hafnium zirconium nickel arsenide Hf$_{2}$ZrNi$_{4}$As$_{4}$ (Pm, no. 6)
functional: DFT-HSE06
computed bandgap energy: 0.00 eV

sodium iron molybdenum oxide NaFe$_{2}$Mo$_{3}$O$_{12}$ (P-1, no. 2)
functional: DFT-HSE06
computed bandgap energy: 0.96 eV